Calculated properties

r²SCAN+rVV10 predicts that C11H21NO4 (space group P21) has an energy of formation of -0.4 eV/atom. WC gives Mg2CdSn2S5 (space group R3m) (remark: doubtful: it includes the strain energy of another functional's geometry) an energy of formation of -1.0 eV/atom. r2SCAN gives CaNb2O6 (space group P-31m) an energy of formation of -3.1 eV/atom. As measured, CaNb2O6 (Pbcn) has a formation enthalpy of -2675.2 kJ/mol (298 K). r²SCAN+U gives AgHfVO5 (space group Pna21) (no spin) an energy of formation of -2.5 eV/atom.